compound & symmetry & case & method & remark & result & measured \\
\hline
RbY(TeO3)2 & Pnma & on the r2SCAN structure & GLLB-SC & - & calculated min. direct gap 5.21 eV & - \\
C49 zirconium disilicide & - & at 600 K & DFT-r2SCAN & - & median mean free path Λ of thermal energy carriers 20 nm; median speed of heat-carrying phonons 3.7 km/s; median τ of heat-carrying phonons 5.0 ps & - \\
Cs$_{2}$La$_{4}$Cu$_{4}$S$_{9}$ & C2/m, monoclinic & - & r2SCAN+rVV10 & - & convex hull distance ΔE$_{hull}$ 32 meV/atom; atomization energy per atom 4.97 eV atom⁻¹; mass per unit volume 4.78 g/cm^3 & - \\
Y$_{3}$Rh$_{2}$IrIn$_{3}$ & P$\bar{6}$2m, hexagonal & - & DFT-r2SCAN & - & color coordinate L* 74; a* value -1; yellowness (b*) -5; metric chroma C*$_{ab}$ 6 & - \\
ferroelectric orthorhombic zirconium(IV) oxide & - & - & DFT-PBEsol & - & lowest Γ-point phonon frequency excluding acoustic modes (imaginary reported as negative) 124.4 cm⁻¹; average ε$_{∞}$ 5.523; zero-frequency electronic refractive index (directional average) 2.350 & ZrO2 (phase not stated): electronic permittivity 4.8 (refractive index squared), refractive index 2.2 (at 633 nm) \\
GaCrF$_{5}$ & C2/c, monoclinic & - & r2SCAN+U & - & F 2p PDOS per atom integrated over occupied states 5.6; centroid of the occupied F 2p PDOS (E$_{VBM}$ = 0) -5.84 eV & - \\
Sr$_{4}$CaFe$_{5}$O$_{15}$ & P4/m, tetragonal & - & r2SCAN+U & - & electric field gradient V$_{zz}$ at Sr 0.41 ×10²¹ V/m²; EFG asymmetry (Sr) 0.87; size of the Sr NMR quadrupolar coupling C$_{Q}$ 3.06 MHz; highest NQR transition frequency for Sr 0.477 MHz; electric field gradient V$_{zz}$ at Ca 0.01 ×10²¹ V/m² & - \\
Cs$_{2}$Mn$_{3}$Te$_{4}$ & Ibam, orthorhombic & - & r2SCAN+rVV10 shifted to the HSE06 gap & - & direct optical absorption onset E$_{onset}$ at 1 μm⁻¹ 2.97 eV; calculated absorption threshold measured from the band-gap energy 0.15 eV; direct optical absorption onset E$_{onset}$ at 10 μm⁻¹ 3.37 eV; linear absorption coefficient (direct transitions, 589 nm) 0.00 per μm; theoretical maximum power conversion efficiency of a 0.5 μm thick solar cell from direct absorption 4.8 % & - \\
TiSi$_{2}$ (111) [Fddd] on a monoclinic In$_{6}$S$_{7}$ (001) substrate & - & - & r2SCAN+rVV10 with HSE06 band edges & this method failed a lab check: a barrier's change between two metals on one substrate & n-type barrier height 0.169 eV; p-type barrier height 0.536 eV & - \\
CoTeI & Pmmn, orthorhombic & - & r2SCAN+rVV10 & - & cobalt 3d density of states at the Fermi energy per eV per cobalt atom 0.33; tellurium 5s density of states at the Fermi energy per eV per tellurium atom 0.010; tellurium 5p density of states at the Fermi energy per eV per tellurium atom 0.19; iodine 5p density of states at the Fermi energy per eV per iodine atom 0.29 & - \\
Sr$_{2}$CaAsN & Imma, orthorhombic & electrons in the conduction band & r2SCAN+SOC & The undoped crystal's own electrons and holes change the coefficient by 10 μV/K or more up to 10¹⁸ per cm³ at 900 K, and the second set's often at heavier doping and lower temperature too. Those values hang on the gap, and on giving electrons and holes the same relaxation time. r2SCAN usually makes a gap too narrow. HSE06 gives these bands a gap of 1.09 eV & largest ratio of power factor to scattering time at 300 K 3.1 ×10¹⁰ W/(m K² s); largest ratio of power factor to scattering time at 600 K 11 ×10¹⁰ W/(m K² s); largest ratio of power factor to scattering time at 900 K 23 ×10¹⁰ W/(m K² s) & - \\
NaAlSbH & R$\bar{3}$m, rhombohedral & - & DFT-r2SCAN & - & formation energy -0.38 eV atom⁻¹ & - \\
ordered Ga$_{0.75}$Al$_{0.25}$P & I$\bar{4}$2m, tetragonal & - & r2SCAN+rVV10 & - & mass per unit volume 3.71 g/cm^3; energy relative to competing phases 3 meV/atom; atomization energy per atom 3.95 eV atom⁻¹ & - \\
stannite-type AZTS & - & point defect $\mathrm{As_{Sn}}$, 1 in 4 & DFT-HSE06 & - & calculated largest energy gap near the Fermi level 0.362 eV; calculated E$_{gap}$ (HOMO-LUMO) 0.000 eV & - \\
fluorite CaF$_{2}$ (111)/monoclinic MgGeO$_{3}$ (11$\bar{1}$) stack & - & - & r2SCAN+rVV10 with HSE06 band edges & - & valence band offset ΔE$_{v}$ (positive if lower in MgGeO$_{3}$) -2.09 eV; conduction band offset ΔE$_{c}$ (positive if lower in MgGeO$_{3}$) 2.82 eV & - \\
fcc Cu (110) covered by orthorhombic Si$_{2}$CN$_{4}$ (100) & - & - & r2SCAN+rVV10 & this method missed its lab check & bulk static ε$_{zz}$ of the film material (z along the film normal) 5.17; bulk ε$_{∞}$ of the film material along the surface normal 2.85 & - \\
anatase titanium(IV) oxide & I4$_{1}$/amd, tetragonal & point defect $\mathrm{Zn_{i}}$ & DD-RSH-CAM & further charges may be stable & emission linewidth at 300 K for hole capture by the +1 charge state 0.72 eV & - \\
BaSrMgAsP & Cmc21 & (100) surface, ending in BaSrMgAsP over BaSrMgAsP, from the bulk band edges & r2SCAN+rVV10 & - & surface electron affinity (EA) 2.46 eV & - \\
Ag$_{2}$Sb$_{2}$MnSe$_{6}$ & C2, monoclinic & C2 order with 67% unlike pairs & r2SCAN+rVV10 & doubtful: it includes the strain energy of another functional's geometry & energy relative to the ordered C2/m structure 3.698 meV/atom & - \\
CaNiBi$_{2}$ & P4/nmm, tetragonal & - & r2SCAN+rVV10 & - & size of the Ni NMR quadrupolar coupling C$_{Q}$ 3.46 MHz; highest NQR transition frequency for Ni 1.73 MHz & - \\
rhombohedral Li2ReS3 & R-3c & - & DFT-PBEsol & - & density of states within about 0.4 eV of the Fermi energy 0.466 states/eV per atom & - \\
La$_{4}$Ag$_{3}$Ga & Amm2, orthorhombic & - & DFT-r2SCAN & - & formation energy -0.34 eV atom⁻¹ & - \\
Ac$_{2}$HgPuO$_{8}$ & P2/m, monoclinic & - & DFT-r2SCAN & - & convex hull distance ΔE$_{hull}$ 92 meV/atom; atomization energy per atom 5.26 eV atom⁻¹; mass per unit volume 8.64 g/cm^3; ΔE$_{f}$ with SOC -2.530 eV atom⁻¹ & - \\
F-43m ScAuSn(100) on I4/mmm SnF4(001) & - & - & r2SCAN+rVV10 & - & work of separation 1.53 J/m2; minimum distance across the interface d$_{min}$ 1.88 Å; interface dipole barrier -3.06 eV & - \\
BaZn5 & P6/mmm & - & DFT-r2SCAN & - & electrical resistivity at 300 K 25.6 μΩ cm & - \\
KCu$_{7}$S$_{4}$ & P1, triclinic & - & DFT-r2SCAN & - & atomic volume 16.3 Å³ per atom & - \\
Rb$_{4}$K$_{2}$Au$_{4}$BrCl & Imm2, orthorhombic & - & DFT-r2SCAN & - & average ε$_{∞}$ 4.412; zero-frequency electronic refractive index (directional average) 2.100 & - \\
ZrNbAg & P4/nmm, tetragonal & - & DFT-r2SCAN & - & mean interband ε″ (800–2500 nm) 31 & - \\
NaYCr$_{2}$O$_{8}$ & I$\bar{4}$m2, tetragonal & - & DFT-r2SCAN & - & convex hull distance ΔE$_{hull}$ 0.0 meV/atom; atomization energy per atom 5.31 eV atom⁻¹; mass per unit volume 3.61 g/cm^3 & - \\
fcc Au (111) on a zinc-blende ZnTe (110) substrate & - & - & r2SCAN+rVV10 with HSE06 band edges & this method failed a lab check: a barrier's change between two metals on one substrate & n-type barrier height 1.24 eV; p-type barrier height 0.792 eV & Au on ZnTe: Schottky barrier for holes 0.65 eV (p-type) \\
VS2 & R-3m & - & rVV10 & - & lowest Γ-point phonon frequency excluding acoustic modes (imaginary reported as negative) 183.7 cm⁻¹ & - \\
LaAgInGa$_{2}$ & Imm2, orthorhombic & - & BLYP & - & atomic volume 24.7 Å³ per atom & - \\